{"formula": "CaNiSn2", "sg": "No. 11", "xc": "DFT (r2SCAN)", "calculated band gap [eV]": 0.00}
{"formula": "Ta4GaGe", "sg": "No. 124", "xc": "DFT (r2SCAN)", "formation energy [eV/atom]": -0.33}
{"formula": "Mo2In2C", "sg": "No. 194", "case": "+1% biaxial strain in the (0001) plane", "xc": "DFT (r2SCAN)", "density of states within about 0.2 eV of the Fermi level [states/eV per atom]": 0.489, "energy relative to the unstrained cell [meV/atom]": 2.703, "mean in-plane stress, positive in tension [GPa]": 2.644}
{"formula": "Na2SmSbS4", "sg": "No. 10", "xc": "DFT (r2SCAN)", "hole mass (at 8° from a) [m_e]": 0.24, "hole mass (at 8° from the normal to the ab plane) [m_e]": 1.3, "hole mass (along b) [m_e]": 1.6}
{"formula": "Bi2Se3(0001) (R-3m)/PbSe(111) (Fm-3m)", "xc": "r²SCAN+rVV10", "work of separation [J/m²]": 0.38, "shortest distance across [Å]": 3.34}
{"formula": "Ba2Sc2O5", "sg": "No. 55", "case": "CB electrons", "xc": "r²SCAN + SOC", "highest power factor over relaxation time (with a coefficient of at least 100 microvolt per K, 300 K) [×10¹⁰ W/(m K² s)]": 5.1}
{"formula": "AcRuTlH6", "sg": "No. 156", "xc": "DFT (r2SCAN)", "field gradient Vzz (Ac) [×10²¹ V/m²]": 16.2, "field gradient's asymmetry (Ac)": 0.00, "field gradient Vzz (Ru) [×10²¹ V/m²]": -4.10, "field gradient's asymmetry (Ru)": 0.00, "quadrupole coupling size (Ru) [MHz]": 45.6, "highest NQR line (Ru) [MHz]": 13.7}
{"formula": "CaPtP6", "sg": "No. 12", "case": "on the lattice of SrPtP6", "xc": "DFT-PBEsol", "bulk modulus [GPa]": 40}
{"formula": "mercury sulfide", "sg": "No. 176", "lab value": "HgS (α (cinnabar, hexagonal), P3121): band gap = 2.0 eV", "xc": "hybrid DFT (HSE06)", "calculated band gap [eV]": 0.65}
{"formula": "Ru5Ir", "sg": "No. 189", "case": "neutral antisite Ru on the Ir sublattice, 36-atom cell", "xc": "DFT-PBEsol", "density of states within about 0.4 eV of the Fermi level [states/eV per atom]": 0.796}
{"formula": "Zr4InGeN2", "sg": "No. 187", "xc": "DFT (r2SCAN)", "volume [Å³/atom]": 16.7}
{"formula": "HfV2C2", "sg": "No. 166", "xc": "DFT (r2SCAN)", "shear modulus [GPa]": 113, "Young's modulus [GPa]": 291}
{"formula": "CrO3", "sg": "Ama2", "xc": "DFT (r2SCAN)", "powder d [pm/V]": 6.06, "largest d with pump and harmonic polarised alike [pm/V]": 10.7, "Miller ratio [pm/V]": 0.216}
{"formula": "Zn4MnTe5", "sg": "I-4", "xc": "r²SCAN+rVV10", "sizes of spin moments (with spin-orbit coupling, Mn) [μB]": 4.35}
{"formula": "Na2Pd(NO3)4", "sg": "P21/c", "xc": "DFT (r2SCAN)", "shear modulus [GPa]": 10.7, "Young's modulus [GPa]": 28.0, "Poisson ratio": 0.30, "density [g/cm³]": 2.68, "hydrostatic bulk modulus [GPa]": 23.6, "universal anisotropy index": 0.89}
{"formula": "CeHf7O16", "sg": "No. 2", "case": "CB electrons", "xc": "r²SCAN + SOC", "remark": "The electrons are so heavy that they may hop rather than move in bands, which the calculation assumes", "Seebeck coefficient at 600 K (doping 1e+18 per cm³) [μV/K]": -764, "Seebeck coefficient at 600 K (doping 1e+19 per cm³) [μV/K]": -566, "Seebeck coefficient at 600 K (doping 1e+20 per cm³) [μV/K]": -367, "Seebeck coefficient at 600 K (doping 1e+21 per cm³) [μV/K]": -160}
{"formula": "Ba2Sb2O7", "sg": "No. 74", "xc": "MACE-MPA-0 (machine-learned potential)", "remark": "without LO-TO splitting", "highest zone-center phonon frequency [cm-1]": 703}
{"formula": "Cr2Pd6Cu", "sg": "No. 69", "xc": "DFT (r2SCAN)", "resistivity times mean free path along worst axis [×10⁻¹⁶ Ω m²]": 17.7}
{"formula": "SrGa", "sg": "No. 166", "xc": "r²SCAN+rVV10", "density [g/cm³]": 3.86, "cohesive energy [eV/atom]": 2.96}
{"formula": "Hf3Pd4As4", "sg": "Pm", "xc": "DFT (r2SCAN)", "formation energy [eV/atom]": -0.85}
{"formula": "Cr2AlB2 MAB phase", "xc": "DFT (r2SCAN)", "share of sunlight that a flat surface absorbs [%]": 48, "transmittance of daylight through a film 10 nm thick [%]": 18.6, "plasmonic quality −ε1/ε2 at 555 nm": 0.00, "reflectance at 555 nm [%]": 55}
{"formula": "Tl4MgCl6", "sg": "No. 229", "xc": "r²SCAN+rVV10", "density [g/cm³]": 4.89, "energy above competing phases [meV/atom]": 90, "cohesive energy [eV/atom]": 3.15}
{"formula": "ordered GeTe0.25Se0.75", "sg": "No. 160", "case": "Te monovacancy, in the growth that favours it most", "xc": "r²SCAN+rVV10 with HSE06 band edges", "remark": "further charges may be stable", "formation energy with Fermi level in mid gap [eV]": 1.70}
{"formula": "Sc4Pd2CuIn", "sg": "No. 166", "xc": "DFT (r2SCAN)", "states at the Fermi level [per eV per atom]": 0.60}